Computed values

Compound	Space group	Case	Theory	Remark	Result	lab value
Hg5Se2Te3	R3m	-	PBEsol	-	frequency of the lowest Γ-point optical mode (negative values denote imaginary frequencies) 16.18 cm⁻¹	-
Ca<sub>3</sub>SeC<sub>3</sub>	No. 65	+1.5% axial strain in the [010] direction	r2SCAN	-	frequency of the lowest Γ-point optical mode (negative values denote imaginary frequencies) 61.02 cm⁻¹	-
Ca<sub>2</sub>ThS<sub>4</sub>	No. 65	-4.5% axial strain in the [001] direction	PBEsol	-	frequency of the lowest Γ-point optical mode (negative values denote imaginary frequencies) 60.79 cm⁻¹; average high-frequency dielectric constant 5.157; directionally averaged long-wavelength refractive index 2.271	-
indium gallium aluminum antimonide (InGaAl3Sb5)	Imm2, orthorhombic	-	HSE06	-	frequency of the lowest Γ-point optical mode (negative values denote imaginary frequencies) 42.69 cm⁻¹	-
TiPtHg	No. 129	-	MACE-MPA-0 (machine-learned potential)	-	frequency of the lowest Γ-point optical mode (negative values denote imaginary frequencies) 39.12 cm⁻¹	-
ordered W<sub>1.5</sub>Mo<sub>1.5</sub>Al	No. 25	-	PBEsol	-	frequency of the lowest Γ-point optical mode (negative values denote imaginary frequencies) 126.8 cm⁻¹; electron-phonon mass enhancement parameter λ 0.362; 300 K electron mean free path 6.650 nm	-
Os4Al3Si	P4/mmm	-	r2SCAN	-	frequency of the lowest Γ-point optical mode (negative values denote imaginary frequencies) 75.09 cm⁻¹	-
GaAlS<sub>2</sub>Se	No. 8	under biaxial strain of +1% in the (100) plane	LDA	-	frequency of the lowest Γ-point optical mode (negative values denote imaginary frequencies) 88.21 cm⁻¹	-
RbLaSeTe	No. 160	-	PET-OMAD-S (machine-learned potential)	-	frequency of the lowest Γ-point optical mode (negative values denote imaginary frequencies) 63.50 cm⁻¹; mean κ<sub>lat</sub> (T = 300 K) 1.284 W/mK; κ<sub>ph</sub>(300 K) perpendicular to the c axis 1.370 W/mK; lattice contribution to the c-axis thermal conductivity at 300 K 1.111 W/mK; isotopically pure lattice thermal conductivity κ<sub>pure</sub> at 300 K, averaged over x, y and z 1.290 W/mK	-
Zr<sub>2</sub>BTe	No. 194	-	PET-MAD-S 1.6 (machine-learned potential)	-	frequency of the lowest Γ-point optical mode (negative values denote imaginary frequencies) 88.38 cm⁻¹	-
Nb<sub>4</sub>Pt	No. 69	-	r2SCAN	-	frequency of the lowest Γ-point optical mode (negative values denote imaginary frequencies) 52.46 cm⁻¹	-
chalcopyrite CuGaS<sub>2</sub>	-	-3% axial strain in the [110] direction	LDA	-	frequency of the lowest Γ-point optical mode (negative values denote imaginary frequencies) 88.01 cm⁻¹	-
Cu<sub>2</sub>Ga	No. 164	-	PBEsol	-	frequency of the lowest Γ-point optical mode (negative values denote imaginary frequencies) 57.22 cm⁻¹	-
MnCuGa	No. 194	(11-20) biaxial strain, ε<sub>∥</sub> = +2.4%, ε<sub>⊥</sub> = 0	r2SCAN	-	frequency of the lowest Γ-point optical mode (negative values denote imaginary frequencies) 76.99 cm⁻¹	-
OsTeSe	Pmn21	-	PET-OMat-S (machine-learned potential)	-	frequency of the lowest Γ-point optical mode (negative values denote imaginary frequencies) 97.32 cm⁻¹; mean κ<sub>lat</sub> (T = 300 K) 18.06 W/mK; isotopically pure lattice thermal conductivity κ<sub>pure</sub> at 300 K, averaged over x, y and z 19.10 W/mK	-
VPtGe	No. 11	-	r2SCAN	-	frequency of the lowest Γ-point optical mode (negative values denote imaginary frequencies) 99.51 cm⁻¹	-
Cd<sub>2</sub>SiO<sub>4</sub>	No. 121	-	r2SCAN+D3(BJ)-ATM	-	frequency of the lowest Γ-point optical mode (negative values denote imaginary frequencies) 94.69 cm⁻¹; average high-frequency dielectric constant 3.135; directionally averaged long-wavelength refractive index 1.770; birefringence n<sub>∥</sub> − n<sub>⊥</sub> relative to the optic axis -0.042	Cd2SiO4 (Fddd): size of the birefringence = 0.014 (at 589 nm)
La2Y2Sn2O	I4/mmm	-	SevenNet-l3i5 (machine-learned potential)	-	frequency of the lowest Γ-point optical mode (negative values denote imaginary frequencies) 47.51 cm⁻¹	-
Lu3InS6	R3	on the lattice of Y3InS6	PBEsol	-	frequency of the lowest Γ-point optical mode (negative values denote imaginary frequencies) 65.14 cm⁻¹; average high-frequency dielectric constant 7.244; directionally averaged long-wavelength refractive index 2.691; birefringence n<sub>∥</sub> − n<sub>⊥</sub> relative to the optic axis -0.024	-
AuRhO<sub>2</sub>	No. 166	-	BLYP	-	frequency of the lowest Γ-point optical mode (negative values denote imaginary frequencies) 96.41 cm⁻¹	-
Al<sub>4</sub>SbAsBi<sub>2</sub>	No. 82	in the Ga<sub>4</sub>SbAsBi<sub>2</sub> lattice	MACE-MPA-0 (machine-learned potential)	-	frequency of the lowest Γ-point optical mode (negative values denote imaginary frequencies) 60.85 cm⁻¹	-
TiV<sub>2</sub>Si<sub>2</sub>C<sub>5</sub>	No. 156	-	PBEsol	-	frequency of the lowest Γ-point optical mode (negative values denote imaginary frequencies) 66.73 cm⁻¹	-
LaRhSi	No. 129	in the CaRhSi lattice	PBEsol	-	frequency of the lowest Γ-point optical mode (negative values denote imaginary frequencies) 93.18 cm⁻¹	-
half-Heusler MgPtSb	No. 216	under biaxial strain of -0.5% in the (110) plane	PET-OMat-S (machine-learned potential)	-	frequency of the lowest Γ-point optical mode (negative values denote imaginary frequencies) 121.9 cm⁻¹	-
Ag<sub>2</sub>ZnSiO<sub>4</sub>	No. 7	under biaxial strain of -3% in the (001) plane	r2SCAN	-	frequency of the lowest Γ-point optical mode (negative values denote imaginary frequencies) 35.36 cm⁻¹	-
InGa<sub>3</sub>AsSb<sub>3</sub>	No. 160	under biaxial strain of -4.5% in the (0001) plane	PET-OMat-S (machine-learned potential)	-	frequency of the lowest Γ-point optical mode (negative values denote imaginary frequencies) 11.49 cm⁻¹	-
Rb<sub>2</sub>LiIrO<sub>6</sub>	No. 225	-	PBEsol	-	frequency of the lowest Γ-point optical mode (negative values denote imaginary frequencies) 108.4 cm⁻¹; strong optical absorption onset E<sub>onset</sub> at 10 μm⁻¹ 1.116 eV; power reflection coefficient at 589 nm 56.26 %; optical constant n at 589 nm 2.053; extinction coefficient κ (λ = 589 nm) 3.075; optical constant n at 193 nm 2.055	-
AlSb	No. 63	-	LDA	-	frequency of the lowest Γ-point optical mode (negative values denote imaginary frequencies) 71.39 cm⁻¹	-
Ag<sub>3</sub>AuSe<sub>2</sub>	No. 155	+1% axial strain in the [11-20] direction	r2SCAN	-	frequency of the lowest Γ-point optical mode (negative values denote imaginary frequencies) 51.31 cm⁻¹	-
Rb<sub>5</sub>AgO<sub>2</sub>Te	No. 123	-	PBEsol	-	frequency of the lowest Γ-point optical mode (negative values denote imaginary frequencies) 44.35 cm⁻¹	-
SnCd<sub>4</sub>Se<sub>2</sub>Te<sub>3</sub>	No. 8	in the SnGe<sub>4</sub>Se<sub>2</sub>Te<sub>3</sub> lattice	r2SCAN	doubtful: the cells may differ in a second way, such as a distortion that only some of them made, so their differences needn't come from the stated change	frequency of the lowest Γ-point optical mode (negative values denote imaginary frequencies) -27.88 cm⁻¹	-
Mg<sub>2</sub>RuGa<sub>3</sub>	No. 166	-	PBEsol	-	frequency of the lowest Γ-point optical mode (negative values denote imaginary frequencies) 52.24 cm⁻¹	-